{"formula": "Mn3Ir3Co3Pb2Si", "sg": "Imm2", "xc": "DFT (PBEsol)", "volume of the unit cell (Z = 2) [Å³]": 336.6}
{"formula": "GeLi4Zn3", "sg": "P-4m2, tetragonal", "xc": "DFT (r2SCAN)", "volume of the unit cell [Å³]": 112.7, "number of formula units Z": 1}
{"formula": "Hf2TaW3", "sg": "P4/mmm, tetragonal", "xc": "DFT (r2SCAN)", "volume of the unit cell (Z = 1) [Å³]": 106.9}
{"formula": "C3Ta2W", "sg": "P-3m1, trigonal", "xc": "DFT (r2SCAN)", "volume of the unit cell [Å³]": 65.37, "number of formula units Z": 1}
{"formula": "ordered YPt2Sn0.5Si1.5", "sg": "P-4m2, tetragonal", "xc": "DFT (r2SCAN)", "volume of the unit cell [Å³]": 182.0, "number of atoms in the cell": 10}
{"formula": "FeNiO4Si", "sg": "Pnma, orthorhombic", "xc": "PBE+U", "volume of the unit cell [Å³]": 307.2, "number of atoms in the cell": 28}
{"formula": "C2GaKO6", "sg": "R-3, rhombohedral", "xc": "DFT (r2SCAN)", "volume of the unit cell (hexagonal axes, 30 atoms) [Å³]": 356.1}
{"formula": "LaAl2 (lanthanum dialuminide)", "sg": "P6/mmm, hexagonal", "xc": "DFT (r2SCAN)", "volume of the unit cell [Å³]": 73.67, "number of formula units Z": 1}